PBEsol run on manganese cobalt oxide Mn2CoO3 [Immm] finished: cell volume (Z = 2) = 116.3 Å³, volume per atom = 9.689 Å³
r2SCAN-L run on Hf2GaO [P63/mmc] finished: cell volume (8 atoms) = 121.7 Å³, volume per atom = 15.22 Å³